{"formula": "orthorhombic InS (101) with a hexagonal NaO (0001) overlayer", "xc": "r2SCAN+rVV10", "work of separation [J/m²]": 0.97, "shortest distance across [Å]": 2.17, "interface dipole [eV]": -1.67}
{"formula": "P21/c Pt5Se4(001) on C2/m Gd3BiO3(100)", "xc": "r2SCAN+rVV10", "remark": "this method failed a lab check: work of separation", "work of separation [J/m²]": 1.55}